[HSE] triclinic CaSi2O5(100) surface, O termination above CaO, from the bulk band edges: VBM depth below vacuum = 7.3 eV
[HISS] tetragonal ordered CuGa0.5Al0.5Se2 (space group I-4): calculated bandgap energy Eg from HISS = 2.28 eV, calculated Eg^dir − Eg (HISS) = 0.00 eV; vs expt.: CuGa0.5Al0.5Se2 (alloy): band gap = 2.21 eV (single crystal, 10 K, from A exciton series, wavelength-modulated reflectivity)
[r²SCAN with HSE06 band edges] TiGe2 on top of Si(111): electron Schottky barrier = 0.33 eV, hole Schottky barrier = 0.79 eV
[r²SCAN+rVV10] Sr2BiSbSe5 (space group Cmc21), 121Sb Mössbauer spectrum: δIS (Sb, rel. to InSb) = -7.15 mm/s, electric quadrupole interaction parameter eQV_zz for antimony = 3.22 mm/s, principal EFG component Vzz at the Sb site = -7.33 ×10²¹ V/m², antimony electric field gradient (EFG) asymmetry parameter = 0.16
[r²SCAN] tetragonal B4 Ca1 (space group P4/mbm): ρλ along the worst axis = 38.1 ×10⁻¹⁶ Ω m²
[r²SCAN] hexagonal Ge2 P1 V6 (space group P-62m): Im ε_inter at ħω = 0.5 eV = 41, Im ε_inter at ħω = 0.75 eV = 38, Im ε_inter at ħω = 1 eV = 29, Im ε_inter at ħω = 1.25 eV = 33, Im ε_inter at ħω = 1.5 eV = 36, Im ε_inter at ħω = 2 eV = 30
[r²SCAN+U shifted to the HSE06 gap] tetragonal Co2 Na4 O5 Rb2 (space group P42/mnm): refractive index in the long-wavelength limit = 1.78, optical permittivity ε_opt = 3.18, n at 589 nm = 1.84, birefringence Δn at long wavelengths = 0.011, birefringence (λ = 589 nm) = 0.004, Abbe value = 18
[r²SCAN with HSE06's shift] glassy Zr0.39Hf0.31La0.3O1.85 (remark: a learned potential made the glass): calculated Tauc gap energy ET = 5.209 eV, refractive index n at λ = 633 nm = 2.144
[r²SCAN] orthorhombic Sb1 Sn1 Ti6 (space group Amm2): formation energy per atom = -0.4 eV per atom
[r²SCAN+U shifted to the HSE06 gap] monoclinic Fe3 Mn3 O16 P4 (space group P21): direct optical absorption onset E_onset at 1 μm⁻¹ = 4.57 eV, calculated onset–gap separation (E_onset − E_gap) = 0.61 eV, direct optical absorption onset E_onset at 10 μm⁻¹ = 6.19 eV, direct absorption coefficient at 589 nm = 0.00 per μm, η_max of an ideal 0.5 μm thick solar cell (direct transitions only) = 0.0 %
[r²SCAN] cubic Ag1 Al1 Au1 Mg1 (space group F-43m): silver 4d density of states at the Fermi energy per eV per silver atom = 0.037, gold 5d density of states at the Fermi energy per eV per gold atom = 0.059, aluminum 3p density of states at the Fermi energy per eV per aluminum atom = 0.39
[HSE] tetragonal Cl6 Cs2 Hg1 Pd1 (space group I4/mmm): optical permittivity ε_opt = 3.86, n = 1.96, birefringence = 0.052, reflectivity below the band gap = 0.106, electronic polarizability αe = 33.7 Å³ per formula unit
[r²SCAN+rVV10] Ta2O5(100)/WN(0001) (remark: this method missed its lab check): out-of-plane static dielectric constant of the film = 28.2
[r²SCAN] monoclinic Cu1 La2 Ru1 Zn1 (space group P21/m): bare intraband plasma frequency ħω_p = 2.84 eV, lowest principal unscreened plasma frequency = 2.03 eV, energy of the lowest plasmon mode = 12.05 eV, plasmonic quality factor −ε1/ε2 at 633 nm = 0.12, solar absorptivity of the opaque material = 39 %, luminous transmittance of a 10 nm thick film = 20 %
[r²SCAN] orthorhombic Au3 Ba1 Cd2(301) surface (space group Pnma): work function φ = 3.3 eV
[r²SCAN+rVV10] Ar(111)/MgPdF6(0001): work of interfacial separation = 0.165 J/m2, shortest distance across the interface = 3.18 angstrom, interface dipole Δ = -0.101 eV
[r²SCAN] CuZr4S8 (space group F-43m): shear modulus G = 32.0 GPa, Young's modulus E = 82.6 GPa, Poisson ratio (ν) = 0.29, calculated density = 4.02 g/cm³, bulk modulus B = 65.7 GPa, universal anisotropy index A^U = 0.22
[evGW0] Li2SrCdAs2 (space group P3m1): calculated band-gap energy = 1.2 eV
[HSE] cubic C (space group Fd-3m), Ge_{C}–N_{C} pair: E_bind for (Ge_{C}-N_{C})¹⁺ formed from Ge_{C}⁰ + N_{C}¹⁺ (energy released on pairing) = 1.17 eV, E_bind for (Ge_{C}-N_{C})⁰ formed from Ge_{C}⁰ + N_{C}⁰ (energy released on pairing) = 1.01 eV, E_bind for (Ge_{C}-N_{C})¹⁻ formed from Ge_{C}⁰ + N_{C}¹⁻ (energy released on pairing) = 1.27 eV
[HSE] trigonal Au1 Cu1 Ge2 Y2 (space group P3m1): calculated band-gap energy = 0.0 eV
[r²SCAN+rVV10] AgGeTe3 (space group Cc): formation energy per atom = -0.1 eV per atom
[r²SCAN] Sc8GeAs5 (space group I-4): net spin moment = 0.3 μB per atom
[GGA-PBEsol] tetragonal Ag1 Hf4 Rh1 (space group P4/mmm): lowest optical phonon frequency at Γ (imaginary shown as negative) = 58.00 cm-1, e-ph resistivity at 300 K (I ∥ ab) = 18.71 μΩ cm, phonon-limited resistivity along the c axis at 300 K = 44.13 μΩ cm, electron-phonon mass enhancement parameter λ = 0.300, electronic mean free path ℓ at 300 K = 7.953 nm
[r²SCAN+rVV10] rhombohedral Al2 Fe1 Ni1 S5 (space group R3m): calculated density = 3.29 g/cm³, energy relative to competing phases = 48 meV/atom, cohesion energy = 4.52 eV per atom
[r²SCAN] tetragonal In8 Mg1 Sn2 (space group P4/mmm): ρλ along the worst axis = 14.8 ×10⁻¹⁶ Ω m²
[r²SCAN] orthorhombic As2 Ir1 Mg2 Ni1 (space group Ibam): net spin moment = 0.0 μB per atom
[r²SCAN] orthorhombic Al4 Ni1 Ru3(001) surface (space group Pmmm), NiAl termination above Ru: work function φ = 4.8 eV
[r²SCAN] triclinic Cd3 Cs2 K2 O5 (space group P-1): CBM effective mass = 0.37 m₀
[r²SCAN with HSE06 band edges] hexagonal Mg2 Mo3 O8 (space group P63mc), Cr_{Mg}, site 2b at 1/3 2/3 0.44, in the growth that favours it most (remark: further charges may be stable): energy of formation for net charge +1 with the electron chemical potential at the VBM = -1.92 eV, energy of formation for net charge 0 with the electron chemical potential at the VBM = 0.42 eV
[r²SCAN+rVV10] monoclinic ordered La3IrTe0.5Se1.5(100) surface (space group C2/m), La termination above TeSe: work function φ = 2.7 eV
[r²SCAN] monoclinic Ca1 La6 Mg2 (space group C2/m): C46 = -0.6 GPa
[r²SCAN] trigonal La1 Pt2 Sc1 Sn2 (space group P-3m1): calculated band-gap energy = 0.0 eV